DFT results

## tetragonal AgCd₂GaTe₄ in I4̄2m
r2SCAN+rVV10 results
average volume per atom: 32.3 Å^3/atom

## orthorhombic CuPtPS₂ in Cmc2₁, free carriers (electrons)
r2SCAN+SOC results
remark: The undoped crystal's own electrons and holes change the coefficient by 10 μV/K or more up to 10¹⁹ per cm³ at 300 K, up to 10²⁰ at 600 K and up to 10²⁰ at 900 K, and the second set's often at heavier doping and lower temperature too. Those values hang on the gap, and on giving electrons and holes the same relaxation time. r2SCAN usually makes a gap too narrow. HSE06 gives these bands a gap of 0.71 eV
Seebeck coefficient S at T = 900 K and doping concentration 1e+18 cm⁻³: -27 μV K⁻¹
Seebeck coefficient S at T = 900 K and doping concentration 1e+19 cm⁻³: -45 μV K⁻¹
Seebeck coefficient S at T = 900 K and doping concentration 1e+20 cm⁻³: -181 μV K⁻¹
Seebeck coefficient S at T = 900 K and doping concentration 1e+21 cm⁻³: -168 μV K⁻¹

## fcc Ni(111) contact to orthorhombic In₄Se₃(010)
r2SCAN+rVV10 with HSE06 band edges results
remark: this method failed a lab check: a barrier's change between two metals on one substrate
electron barrier height: 0.01 eV
hole barrier height: 0.61 eV

## cubic Pd₂HfGa in Fm3̄m
r2SCAN results
E_form: -0.74 eV per atom

## hexagonal UTeF in P6̄m2
r2SCAN results
N_6d(EF) of U in states/(eV·U atom): 0.014
N_5f(EF) of U in states/(eV·U atom): 0.13
N_5s(EF) of Te in states/(eV·Te atom): 0.00
N_5p(EF) of Te in states/(eV·Te atom): 0.008
N_2p(EF) of F in states/(eV·F atom): 0.001

## SiC in P3m1, Al on C's site, site 1c at 2/3 1/3 0.95, in the growth that favours it most
r2SCAN with HSE06 band edges results
energy of defect formation with the Fermi level at the gap centre: 7.19 eV

## hexagonal gallium(II) sulfide, vacancy on the S sublattice
r2SCAN+rVV10 with HSE06 band edges results
transition level ε(-1/0) measured from the VBM: 1.64 eV
transition level ε(-1/0) measured down from the CBM: 0.76 eV
transition level ε(-2/-1) measured from the VBM: 2.06 eV
transition level ε(-2/-1) measured down from the CBM: 0.33 eV

## orthorhombic BaRhSi₂ in Cmcm
r2SCAN results
principal component of the electric field gradient at the barium site: -13.0 ×10²¹ V/m²
η of the EFG at Ba: 0.62
abs(CQ) for Ba: 74.0 MHz
highest Ba NQR frequency: 39.3 MHz
principal component of the electric field gradient at the rhodium site: 6.04 ×10²¹ V/m²
η of the EFG at Rh: 0.64

## monoclinic BaHfP₂O₈ in C2/m, +1.5% uniaxial strain along [001], other dimensions held
PBEsol results
remark: without LO-TO splitting
ω_max(Γ): 1167 cm⁻¹

## LuMgCrS4 in Imma, (110) surface
r2SCAN results
valence band maximum below the vacuum level: 5.43 eV

## monoclinic Cs₄H₂BrCl in P2/m
r2SCAN+rVV10 results
mean net atomic charge of Cs from Bader analysis: 0.80 e
mean net atomic charge of H from Bader analysis: -0.77 e
mean net atomic charge of Br from Bader analysis: -0.82 e
mean net atomic charge of Cl from Bader analysis: -0.85 e

## trigonal CuMnRhO₆ in P3̄1c
r2SCAN results
magnetic moment: 0.00 μB/atom

## trigonal dimolybdenum nitride (Mo₂N) in P3̄1m, on the lattice of Nb2N
PBEsol results
phonon resistivity ρph perpendicular to c at T = 300 K: 63.52 μΩ-cm
300 K lattice-scattering resistivity along c: 68.54 μΩ-cm
e-ph coupling constant: 1.034
electronic mean free path at T = 300 K: 1.871 nm

## triclinic RbTiI₃ in P1
r2SCAN+U+rVV10 results
bulk-to-shear modulus ratio: 3.11
longitudinal wave speed cL: 2.20 km s⁻¹
S-wave velocity VS: 1.04 km s⁻¹
average speed of sound: 1.18 km s⁻¹
TD: 103 K
lower limit of lattice thermal conductivity: 0.21 W m⁻¹ K⁻¹

## orthorhombic In₂Ga₅GeP₂As₆ in Amm2, far pair
GFN1-xTB (tight binding) results
energy of the pair relative to the two isolated defects: 0.056 eV

## HfTi2Mo in Immm
r2SCAN results
magnetic moment: 0.00 μB/atom

## ZrS3 on ZrNCl
r2SCAN+rVV10 results
binding energy between the layers: 14.1 meV Å⁻²
interlayer distance: 3.36 Å
interface dipole Δ: 0.0251 eV

## monoclinic ordered Mg₀.₂₅Cd₀.₂₅Zn₀.₅Sb in P2₁, temperature: 300
Boltzmann equation in r2SCAN results
BTE-calculated mean phonon thermal conductivity κph at 300 K using the r²SCAN functional: 1.67 W m⁻¹ K⁻¹
lowest directional κL at 300 K (r2SCAN, phonon BTE): 1.57 W m⁻¹ K⁻¹
max-to-min anisotropy ratio of the phonon thermal conductivity at 300 K from r²SCAN BTE calculations: 1.12
mean relative phonon linewidth at 300 K (BTE, r2SCAN): 3.34 %
fractional contribution of intermode tunnelling to κph at T = 300 K from the phonon Boltzmann equation in r2SCAN: 7.41 %

## Cs3Tl3PbCl8 in R-3m
r2SCAN+rVV10 results
electron effective mass mn* (density of states): 0.60 m_e
effective density of states at the conduction band edge at 300 K: 1.2e+19 cm⁻³
energy separation to the next conduction band: 0.58 eV
effective hole mass: 6.3 m_e
mh* (DOS): 9.0 m_e
effective density of states for holes at T = 300 K: 6.8e+20 cm⁻³

## orthorhombic GaAl₂NP₂ in Imm2, at 4.5 GPa
r2SCAN results
remark: without LO-TO splitting
ω_max(Γ): 738 cm⁻¹

## monoclinic RbNaPbO₃ in C2/c
r2SCAN+rVV10 results
E_form: -1.44 eV per atom

## rhombohedral Mg₇Sn₈GeF₄₈ in R3̄
derived from HSE06, and from the study of self-trapping (r2SCAN, with the carrier's self-interaction removed), with any spin-orbit correction results
calculated bandgap with any SOC correction, minus the depth of the hole polaron level: 1.46 eV

## rhombohedral Sc₃InO₆ in R3̄
r2SCAN results
E_form: -3.30 eV per atom

## L12 Ni₃Sn in Pm3̄m, Na-on-Ni substitution, 1 in 24
r2SCAN results
cell parameter a: 3.715 Å
⟨d⟩ from the doped site to its 12 NNs: 2.699 Å
relative change in volume per atom: 2.141 %

## trigonal Ba₂OClF in P3m1
r2SCAN+rVV10 results
electron effective mass mn* (density of states): 0.45 m_e
effective density of states at the conduction band edge at 300 K: 7.7e+18 cm⁻³
energy separation to the next conduction band: 0.95 eV
effective hole mass: 6.9 m_e
mh* (DOS): 12 m_e
effective density of states for holes at T = 300 K: 1.1e+21 cm⁻³

## chalcopyrite-type zinc silicon phosphide, -3% uniaxial strain along [110], other dimensions held
PBEsol results
lowest optical phonon frequency at Γ (imaginary shown as negative): 96.24 cm⁻¹

## tetragonal Ba₄Bi₂O in I4mm, interstitial H
HSE06 results
transition level ε(-1/+1) measured from the VBM: 0.46 eV
transition level ε(-1/+1) measured down from the CBM: 0.61 eV

## triclinic C₂H₇CmO₈S in P1̄
r2SCAN+rVV10 results
E_hull: 33 meV atom⁻¹
cohesive energy: 4.68 eV per atom
density: 4.13 g cm⁻³
net magnetisation: 7 μB per formula unit
ΔEf with SOC: -1.421 eV per atom

## tetragonal Ta₇Mo in P4/mmm
EAM (force field) results
remark: without LO-TO splitting
ω_max(Γ): 188 cm⁻¹

## orthorhombic C₉H₅F₃Hg in P2₁2₁2₁
r2SCAN+rVV10 results
E_form: -0.19 eV per atom

## hexagonal Er₂Co₇B₃ in P6/mmm
r2SCAN results
total magnetic moment without the 4f contribution: 5.68 μB per formula unit
μ₀M (excl. 4f moments): 0.49 T

## orthorhombic Ti₄BN₂ in Cmcm
r2SCAN results
nearest-neighbour Ti–N distance: 2.05 Å
nearest-neighbour Ti–B distance: 2.23 Å